DFT results

Q: What does r2SCAN give for BaHfS3 in P63/mmc, no. 194?
A: The unit cell volume (10 atoms) is 254.9 Å³ and the volume per atom is 25.49 Å³.

Q: What does PBE+U give for Zn2MnFeF10 in P21/c?
A: The unit cell volume is 369.6 Å³ and the number of formula units Z is 2.

Q: What does r2SCAN give for Bi3HfIr4O14 in R-3m?
A: The unit cell volume (hexagonal axes) is 800.6 Å³ and the number of formula units Z is 3.

Q: What does SevenNet-0 (machine-learned potential) give for MnO in R-3m (remark: doubtful)?
A: The unit cell volume (hexagonal axes, Z = 3) is 68.60 Å³.

Task: estimate the r²SCAN+rVV10 result for F4PbPd in I4/mcm, no. 140.
Answer: unit cell volume 368.9 Å³, number of formula units Z 4 and volume per atom 15.37 Å³

Q: What does r²SCAN+U give for Cr3KO5 in C2/m, no. 12?
A: The unit cell volume (36 atoms) is 409.0 Å³ and the volume per atom is 11.36 Å³.

Q: What does r2SCAN give for HgNa2S2 in I4/mmm, no. 139?
A: The unit cell volume (Z = 2) is 257.6 Å³.

Q: What does LDA give for In2PbS2Te2 in R3m, no. 160?
A: The unit cell volume (hexagonal axes) is 548.7 Å³ and the number of formula units Z is 3.

Q: What does r2SCAN give for CoSiTa4 in I422, no. 97?
A: The unit cell volume is 188.4 Å³, the number of atoms in the cell is 12 and the volume per atom is 15.70 Å³.

Q: What does GFN1-xTB (tight binding) give for AgCl in P63mc, no. 186?
A: The unit cell volume is 110.7 Å³ and the number of formula units Z is 2.

Q: What does PBE give for AsO4Ta in Cmmm, no. 65?
A: The unit cell volume (12 atoms) is 148.6 Å³ and the volume per atom is 12.38 Å³.

Q: What does PBEsol give for KBe2BO3F2 in R-3c?
A: The unit cell volume (hexagonal axes) is 640.1 Å³ and the number of formula units Z is 6.

Q: What does PET-OMat-S (machine-learned potential) give for cubic BaF2 in Fm-3m?
A: The unit cell volume is 247.9 Å³, the number of formula units Z is 4 and the volume per atom is 20.66 Å³.

Task: estimate the r²SCAN+D3(BJ)-ATM result for Sc2Se3 in Pnma, no. 62.
Answer: unit cell volume 425.1 Å³ and number of formula units Z 4

Q: What does HSE06 give for AlAs2Hf5Zr in Amm2, no. 38?
A: The unit cell volume is 354.0 Å³, the number of formula units Z is 2 and the volume per atom is 19.66 Å³.

Task: estimate the HSE06+D3(BJ) result for NbO2F in Cc.
Answer: unit cell volume (Z = 4) 227.1 Å³